Q: What does DFT (r2SCAN) give for Nb9VO25 [I-4]?
A: The ordinary refractive index is 2.312 and the index of refraction for c-polarized light is 2.282.

Task: estimate the DFT (r2SCAN) result for CeNiSn [P6_3/mmc, hexagonal].
Answer: incompressibility 73 GPa

Task: estimate the DFT (r2SCAN) result for LaY3Ru [Cm, monoclinic].
Answer: magnetic moment per atom 0.01 Bohr magnetons per atom

Q: What does DFT (r2SCAN) give for NiPdZn6 [P4/mmm, tetragonal]?
A: The single-crystal elastic constant C11 is 158 GPa, the single-crystal elastic constant C12 is 119 GPa, the single-crystal elastic constant C13 is 123 GPa, the single-crystal elastic constant C33 is 153 GPa, the single-crystal elastic constant C44 is 73.6 GPa and the single-crystal elastic constant C66 is 73.6 GPa.

Task: estimate the hybrid DFT (HSE06) result for C13H13BrO3S [P-1, triclinic].
Answer: theoretical minimum direct energy gap 4.39 eV and theoretical E_gap with SO coupling 4.37 eV

Q: What does DFT (LDA) give for Au3Sn [Fm-3m, cubic]?
A: The density of states N(E) averaged over approximately E_F ± 0.2 eV is 0.208 states/eV per atom and the average v_F is 11.07 10⁵ m/s.

Q: What does r2SCAN+rVV10 give for Rb2TlTcI8 [P2/m]?
A: The energy above hull (E_hull) is 107 meV/atom, the atomization energy per atom is 2.57 eV atom⁻¹, the mass per unit volume is 4.87 g/cc and the formation energy per atom including spin-orbit coupling is -0.701 eV atom⁻¹.

Task: estimate the r2SCAN+rVV10 with HSE06 band edges result for a SrTiO3(100) [Pm-3m]/SrCuAs(10-10) [P6_3/mmc] heterostructure.
Answer: VBO (SrTiO3 − SrCuAs) -3.40 eV and CBO (SrTiO3 − SrCuAs) -0.59 eV

Q: What does SG4 give for a neutral Al-site vacancy (V_Al) in LaCuAlSi2 [I-4m2, tetragonal] (25-atom cell)?
A: The density of states N(E) averaged over approximately E_F ± 0.4 eV is 0.435 states/eV per atom.

Experiment gives Tm2CdS4 (Fd-3m) a band gap of 2.4 eV (spinel).
Task: estimate the an optimally tuned hybrid result for Tm2CdS4 [Fd-3m] (on the r2SCAN structure) (remark: 4f levels left out).
Answer: theoretical minimum direct energy gap 2.79 eV

Task: estimate the r2SCAN+rVV10 result for the Dy(0001) [P6_3/mmc]/LaCuO2(01-12) [R-3m] interface.
Answer: minimum interfacial distance 2.13 Å and interface dipole barrier 0.83 eV

Q: What does DFT (r2SCAN) give for CsRb2In6 [I4/mmm, tetragonal]?
A: The E_form is -0.22 eV atom⁻¹.

Q: What does DFT (r2SCAN) give for CaAuSi [P6_3/mmc, hexagonal]?
A: The principal component of the electric field gradient at the calcium site is -0.71 ×10²¹ V/m², the asymmetry parameter η of the Ca EFG tensor is 0.00, the Ca NQCC (absolute value) is 0.696 MHz, the highest Ca NQR frequency is 0.149 MHz, the principal component of the electric field gradient at the silicon site is 0.98 ×10²¹ V/m² and the asymmetry parameter η of the Si EFG tensor is 0.00.

Q: What does r2SCAN+rVV10 give for KTlHfCl6 [P-31c, trigonal]?
A: The principal component of the electric field gradient at the hafnium site is 0.92 ×10²¹ V/m², the asymmetry parameter η of the Hf EFG tensor is 0.00, the Hf NQCC (absolute value) is 74.7 MHz, the highest Hf NQR frequency is 16.0 MHz, the principal component of the electric field gradient at the chlorine site is 6.85 ×10²¹ V/m² and the asymmetry parameter η of the Cl EFG tensor is 0.30.

Task: estimate the r2SCAN+rVV10 result for Mg2ZrN2 [P-3m1, trigonal].
Answer: absorptive part of the interband relative permittivity at 0.5 eV 22, absorptive part of the interband relative permittivity at 0.75 eV 14, absorptive part of the interband relative permittivity at 1 eV 13, absorptive part of the interband relative permittivity at 1.25 eV 11, absorptive part of the interband relative permittivity at 1.5 eV 7.8 and absorptive part of the interband relative permittivity at 2 eV 4.1

Task: estimate the PET-OMat-S (machine-learned potential) result for YCd2Ga2 [I4/mmm].
Answer: atomic volume 22.4 Å³/atom